In3TeSe3 in #148 by HSE06 → calculated fundamental gap including spin–orbit effects 0.00 eV
Zr3SiO8 in #121, p-type transport by HSE06 + SOC → S at carrier concentration 1e+18 cm⁻³ and T = 300 K 713 uV/K, S at carrier concentration 1e+19 cm⁻³ and T = 300 K 515 uV/K, S at carrier concentration 1e+20 cm⁻³ and T = 300 K 323 uV/K, S at carrier concentration 1e+21 cm⁻³ and T = 300 K 164 uV/K
ZrLi2P2 in #164 by r²SCAN → interband imaginary permittivity ε″ at 0.5 eV 0.00, interband imaginary permittivity ε″ at 0.75 eV 0.83, interband imaginary permittivity ε″ at 1 eV 7.0, interband imaginary permittivity ε″ at 1.25 eV 14, interband imaginary permittivity ε″ at 1.5 eV 19, interband imaginary permittivity ε″ at 2 eV 18
Ca2CoIr in R3m by r2SCAN+rVV10 → N(EF) with SOC 0.47 per eV per atom, cohesive energy with SOC 4.21 eV atom⁻¹
NiGe in #129, (001) facet, slab thickness = 4.8 Å by PBEsol (remark: doubtful) → DOS within ~0.2 eV of EF 0.299 states/eV per atom
NiZnY2O6 in #148 by r2SCAN+U → mean LO phonon frequency ωLO 47 meV
YGaO2S in P4mm by SevenNet-l3i5+D3(BJ) (machine-learned potential) → bulk modulus 99 GPa
NaPtPuO6 in P-31c by r²SCAN → volume magnetization μ0M 0.095 T
Ru5NbSc4 in #123 by r²SCAN → elastic tensor component C11 324 GPa, elastic tensor component C12 99.0 GPa, elastic tensor component C13 97.2 GPa, elastic tensor component C33 292 GPa, elastic tensor component C44 57.5 GPa, elastic tensor component C66 60.2 GPa
VPbTl2Cl6 in #2 by r2SCAN+U+rVV10 → formation enthalpy -1.34 eV atom⁻¹
Ta2Mn4O9 in #9 by r2SCAN+U shifted to the HSE06 gap → real part of the refractive index at 589 nm with the electric field 27° off the a axis 2.14, 589 nm refractive index for polarization 30° off the c-axis 2.17, refractive index at 589 nm for light polarized along b 2.18
Al2GaBAs4 in #160 by r²SCAN → harmonic average of the effective mass of holes over crystal directions 0.170 m₀
bismuth(0001) contact to cubic zinc sulfide (110), lattice match 2 by r2SCAN+rVV10 with HSE06 band edges (remark: this method failed a lab check: a barrier's change between two metals on one substrate) → electron Schottky barrier 1.35 eV, hole Schottky barrier 2.05 eV [lab value: Bi on ZnS: Schottky barrier for electrons = 1.14 eV (300 K, n-type, highest reported value)]
AlPt4Ni in #65 by r²SCAN → volume magnetization μ0M 0.18 T, spin polarization P at the Fermi energy -22 %
F-43m ZnSe(110) on Pnma Sb2S3(100) by r2SCAN+rVV10 with HSE06 band edges → valence band step from Sb2S3 to ZnSe 0.572 eV, conduction band step from Sb2S3 to ZnSe 1.13 eV
AlAu2LaGe in #129 by r²SCAN → bulk modulus 104 GPa
In5HfY4 in #123 by r²SCAN → nearest-neighbour In–In distance 3.07 Å, shortest Hf–In bond length 3.08 Å, shortest Y–In bond length 3.24 Å
Pt2TiS3Se3 in #8 by rVV10 → mean atomic volume 21.2 Å³ per atom
Pd3Ti3GeSi2 in #189 by r²SCAN → electric field gradient Vzz at Ti -0.20 ×10²¹ V/m², EFG asymmetry (Ti) 0.82, Ti quadrupolar coupling constant CQ (absolute value) 1.19 MHz, highest zero-field quadrupole resonance frequency of the Ti nuclei 0.236 MHz, electric field gradient Vzz at Pd -3.21 ×10²¹ V/m², EFG asymmetry (Pd) 0.60
TiFe2Co2Au in Imm2, +2% biaxial strain in the (001) plane by rev-vdW-DF2 (remark: doubtful) → calculated bandgap energy 0.00 eV
MgRh2Sn in Fm-3m, (221) surface by r²SCAN → surface formation energy 1.60 J/m^2
zinc telluride (110)–niobium disilicide interface by r2SCAN with HSE06 band edges (remark: this method failed a lab check: a barrier's change between two contacts on one III–V crystal; this method failed a lab check: a barrier's change between two nitrides or other such compounds on Si or Ge) → electron Schottky barrier 1.06 eV, hole Schottky barrier 0.898 eV
SnCd7Si8P16 in #82, treated as non-magnetic by r2SCANh → formation enthalpy -0.23 eV atom⁻¹
fresnoite (TiBa2Si2O8) by r²SCAN → bulk modulus 90 GPa [lab value: bulk modulus = 56.9 GPa (fresnoite, 298 K, adiabatic, constant electric field)]